Simulation summary

Task: estimate the r2SCAN result for AlZnPd4 (Pnma).
Answer: Zn-site Vzz 3.59 ×10²¹ V/m², EFG asymmetry (Zn) 0.36, magnitude of CQ(Zn) 10.6 MHz, Zn NQR frequency ν_NQR (highest line) 3.10 MHz, Al-site Vzz 1.26 ×10²¹ V/m² and EFG asymmetry (Al) 0.55

Q: What does r²SCAN+rVV10 give for PdSCl2 (P-1)?
A: The S-site Vzz is 23.6 ×10²¹ V/m², the EFG asymmetry (S) is 0.18, the magnitude of CQ(S) is 39.7 MHz and the S NQR frequency ν_NQR (highest line) is 19.9 MHz.

Task: estimate the r²SCAN+U result for MnSrSbO6 (P312).
Answer: Sr-site Vzz -5.44 ×10²¹ V/m², EFG asymmetry (Sr) 0.00, magnitude of CQ(Sr) 40.1 MHz, Sr NQR frequency ν_NQR (highest line) 6.69 MHz, Mn-site Vzz -1.63 ×10²¹ V/m² and EFG asymmetry (Mn) 0.00

Q: What does r2SCAN give for CuRhNa2H6 (P-3m1)?
A: The Na-site Vzz is 1.23 ×10²¹ V/m², the EFG asymmetry (Na) is 0.00, the magnitude of CQ(Na) is 3.09 MHz, the Na NQR frequency ν_NQR (highest line) is 1.55 MHz, the Rh-site Vzz is 2.36 ×10²¹ V/m² and the EFG asymmetry (Rh) is 0.00.

Task: estimate the r2SCAN result for La7Rh5In6Ge3 (P-6).
Answer: Ge-site Vzz 9.25 ×10²¹ V/m², EFG asymmetry (Ge) 0.15, magnitude of CQ(Ge) 43.8 MHz and Ge NQR frequency ν_NQR (highest line) 7.29 MHz

Q: What does r2SCAN give for ZnAu2Sr4 (R-3m)?
A: The Zn-site Vzz is -5.11 ×10²¹ V/m², the EFG asymmetry (Zn) is 0.00, the magnitude of CQ(Zn) is 15.1 MHz and the Zn NQR frequency ν_NQR (highest line) is 4.52 MHz.

Q: What does r²SCAN+rVV10 give for BiBa7Te5 (Cmcm)?
A: The Bi-site Vzz is -27.2 ×10²¹ V/m², the EFG asymmetry (Bi) is 0.87, the magnitude of CQ(Bi) is 277 MHz and the Bi NQR frequency ν_NQR (highest line) is 43.3 MHz.

Task: estimate the r²SCAN+U result for AlMnCoO4 (P4122).
Answer: Co-site Vzz -1.62 ×10²¹ V/m², EFG asymmetry (Co) 0.56, magnitude of CQ(Co) 16.5 MHz, Co NQR frequency ν_NQR (highest line) 3.42 MHz, Mn-site Vzz 0.30 ×10²¹ V/m² and EFG asymmetry (Mn) 0.55

Q: What does r2SCAN give for GaTi2C (R-3m)?
A: The Ti-site Vzz is 2.15 ×10²¹ V/m², the EFG asymmetry (Ti) is 0.00, the magnitude of CQ(Ti) is 12.8 MHz, the Ti NQR frequency ν_NQR (highest line) is 2.75 MHz, the Ga-site Vzz is -16.5 ×10²¹ V/m² and the EFG asymmetry (Ga) is 0.00.

Q: What does r2SCAN give for ZnCu5Ge (Cmmm)?
A: The Zn-site Vzz is 7.34 ×10²¹ V/m², the EFG asymmetry (Zn) is 0.55, the magnitude of CQ(Zn) is 21.7 MHz, the Zn NQR frequency ν_NQR (highest line) is 6.17 MHz, the Ge-site Vzz is 6.72 ×10²¹ V/m² and the EFG asymmetry (Ge) is 0.45.

Q: What does r²SCAN+rVV10 give for CoNiTe4 (C2/m)?
A: The Ni-site Vzz is 1.21 ×10²¹ V/m², the EFG asymmetry (Ni) is 0.11, the magnitude of CQ(Ni) is 4.75 MHz, the Ni NQR frequency ν_NQR (highest line) is 2.38 MHz, the Co-site Vzz is 2.20 ×10²¹ V/m² and the EFG asymmetry (Co) is 0.19.

Task: estimate the r2SCAN result for AgPt4Ca5 (P4/mmm).
Answer: Ag-site Vzz 1.56 ×10²¹ V/m² and EFG asymmetry (Ag) 0.00

Task: estimate the r2SCAN result for Zn3RaCs2F12 (R-3m).
Answer: Zn-site Vzz 2.44 ×10²¹ V/m², EFG asymmetry (Zn) 0.70, magnitude of CQ(Zn) 7.20 MHz and Zn NQR frequency ν_NQR (highest line) 2.00 MHz

Q: What does r2SCAN give for Pd7Cu2 (P-31m)?
A: The Cu-site Vzz is -0.39 ×10²¹ V/m², the EFG asymmetry (Cu) is 0.00, the magnitude of CQ(Cu) is 2.06 MHz and the Cu NQR frequency ν_NQR (highest line) is 1.03 MHz.

Q: What does r2SCAN give for Y4Ge2C (Cmce)?
A: The Ge-site Vzz is -5.89 ×10²¹ V/m², the EFG asymmetry (Ge) is 0.26, the magnitude of CQ(Ge) is 27.9 MHz, the Ge NQR frequency ν_NQR (highest line) is 4.63 MHz, the C-site Vzz is 1.12 ×10²¹ V/m² and the EFG asymmetry (C) is 0.12.

Task: estimate the r2SCAN result for Al3Fe2Si (Fd-3m).
Answer: Fe-site Vzz 1.00 ×10²¹ V/m², EFG asymmetry (Fe) 0.00, Al-site Vzz -2.66 ×10²¹ V/m², EFG asymmetry (Al) 0.34, magnitude of CQ(Al) 9.41 MHz and Al NQR frequency ν_NQR (highest line) 2.76 MHz